| compound | space group | theory | result |
|---|---|---|---|
| LiAlO2 | Pna21 | r²SCAN | unit cell volume 160.8 Å³; number of formula units Z 4 |
| AlCdCl5 | Immm, no. 71 | TM | unit-cell volume (Z = 2) 342.2 Å³ |